[r2SCAN+U+rVV10] TiOCl in Pmmn, at 600 K: phonon frequency at which cumulative κ_lat reaches 50% of the total = 103 cm⁻¹, phonon frequency at which cumulative κ_lat reaches 90% of the total = 511 cm⁻¹